C7H6N4O (space group #2) was studied in r2SCAN+D3(BJ), where its unit-cell volume (Z = 2) equals 368.9 Å³.
Within HSE, Ba2 Bi1 In1 Se5 (space group #36) is found to have a unit-cell volume (Z = 4) of 1115 Å³.
Within r²SCAN, Nb1 S1 (space group #187) is found to have a unit-cell volume of 31.25 Å³, a number of formula units Z of 1 and a volume per atom of 15.63 Å³.
Within GGA-PBEsol, Sc3TcOs4 (space group Im-3m) is found to have a unit-cell volume (Z = 2) of 246.4 Å³.
Within HSE, Al1 Ni1 Sn1 (space group #216) is found to have a unit-cell volume (12 atoms) of 203.7 Å³ and a volume per atom of 16.98 Å³.
Na1 O6 Si2 Tb1 (space group #2) was studied in r²SCAN, where its unit-cell volume (30 atoms) equals 423.0 Å³.
Within PET-MAD-S 1.6 (machine-learned potential), Ga1 In1 P2 (space group #26) is found to have a unit-cell volume of 182.8 Å³ and a number of formula units Z of 2.
Within r²SCAN, Ru3 Y5 (space group #130) is found to have a unit-cell volume (Z = 4) of 745.0 Å³.
Within GGA-PBE, C6 Ge2 Si1 Sn3 (space group #8) is found to have a unit-cell volume of 336.1 Å³ and a number of atoms in the cell of 24.
Within r²SCAN, Ag1 K1 Mo6 S6 (space group #174) is found to have a unit-cell volume of 296.4 Å³, a number of atoms in the cell of 14 and a volume per atom of 21.17 Å³.
Mg2GeSiAs4 (space group I-4) was studied in HSEsol, where its unit-cell volume (16 atoms) equals 376.8 Å³.
Ca1 K2 S4 Sn1 (space group #10) was studied in r²SCAN, where its unit-cell volume (Z = 1) equals 201.6 Å³.
Within rigid-ion Morse (force field), BaSrO2 (space group P-3m1) is found to have a unit-cell volume of 151.5 Å³, a number of atoms in the cell of 8 and a volume per atom of 18.94 Å³.
Within r²SCAN, Eu2BeSi3 (space group P6/mmm) is found to have a unit-cell volume of 241.7 Å³, a number of atoms in the cell of 12 and a volume per atom of 20.14 Å³.
Within GGA-PBEsol, D022 TaAl3 (space group #139) is found to have a unit-cell volume (Z = 2) of 124.7 Å³ and a volume per atom of 15.58 Å³.
Cs3 Ta1 Te4 (space group #217) was studied in r2SCAN+rVV10, where its unit-cell volume equals 748.5 Å³ and its number of atoms in the cell equals 16.